Formula & Space group & Method & Remark & Energy of mixing from RbCl and RbI in the Fm-3m structure [meV/atom] \\
\hline
Rb$_2$ICl & P4/mmm & PBEsol0 & doubtful: it includes the strain energy of another functional's geometry & 49.72 \\